r2SCAN predicts that BiInV2O8 (P-3m1) has an E above hull of 87 meV atom⁻¹, a cohesive energy (E_coh) of 5.17 eV per atom, a ρ of 5.08 g/cm³ and an energy of formation including the spin-orbit interaction of -2.066 eV per atom.